Crystal & Symmetry & Method & Remark & Energy above the ground-state hull [meV per atom] & Theoretical density [g/cm3] \\
\hline
Rb3PmSb2Te6 & C2/m & r2SCAN+rVV10 & 4f levels left out & 5 & 5.21 \\